Q: What does SevenNet-l3i5+D3(BJ) (machine-learned potential) give for LuZn3InO6 (R3m)?
A: The volume of the unit cell (hexagonal axes, 33 atoms) is 435.7 Å³ and the volume per atom is 13.20 Å³.

Task: estimate the r²SCAN+SOC result for trigonal B4NP2Sb (P3m1, trigonal).
Answer: unit cell volume 94.91 Å³ and number of formula units Z 1

Task: estimate the DFT-PBE result for trigonal GaAlN2 (P3m1, trigonal).
Answer: unit cell volume 44.80 Å³ and number of formula units Z 1

Task: estimate the PET-OMat-S (machine-learned potential) result for tetragonal CsRh2As2 (I4/mmm, tetragonal).
Answer: cell volume V 245.3 Å³, number of formula units Z 2 and volume per atom 24.53 Å³

Task: estimate the r²SCAN+rVV10 result for NH4CdCl3-type RbPbI3.
Answer: conventional cell volume 846.8 Å³ and number of formula units Z 4

Task: estimate the GFN1-xTB (tight binding) result for In4N3P (Cm).
Answer: conventional cell volume (16 atoms) 313.1 Å³

Q: What does DFT-PBEsol give for monoclinic ScAlO3 (C2/m, monoclinic)?
A: The unit cell volume (Z = 4) is 223.9 Å³.

Task: estimate the r²SCAN+U result for monoclinic Ba2CaCuCr2F14 (C2/c, monoclinic).
Answer: unit cell volume 1082 Å³ and number of formula units Z 4

Task: estimate the GFN1-xTB (tight binding) result for monoclinic Ge2C3 (Cm, monoclinic).
Answer: conventional cell volume (20 atoms) 220.5 Å³

Q: What does MACE-MPA-0 (machine-learned potential) give for rhombohedral InGaS3 (R32, rhombohedral)?
A: The unit cell volume (hexagonal axes) is 620.7 Å³, the number of atoms in the cell is 30 and the volume per atom is 20.69 Å³.

Task: estimate the r²SCAN+rVV10 result for tetragonal Ra2Ba2O(O2)3 (P4/nmm, tetragonal).
Answer: cell volume 397.3 Å³, number of formula units Z 2 and volume per atom 18.06 Å³

Task: estimate the mBEEF result for cubic NiAl2 (Fm-3m, cubic).
Answer: volume of the conventional unit cell (12 atoms) 177.0 Å³

Task: estimate the DFT-r2SCAN result for WMoSe6 (P4/mmm).
Answer: cell volume 237.8 Å³ and number of formula units Z 1

Task: estimate the DFT-PBEsol result for hexagonal BaGaSi (P-6m2, hexagonal).
Answer: unit cell volume (Z = 1) 77.48 Å³

Task: estimate the DFT-r2SCAN result for cubic CaCl2 (Fm-3m, cubic).
Answer: cell volume V 301.0 Å³ and number of formula units Z 4

Q: What does DFT-r2SCAN give for trigonal LaAlSc2O6 (P-3m1, trigonal)?
A: The unit cell volume (Z = 1) is 131.4 Å³ and the volume per atom is 13.14 Å³.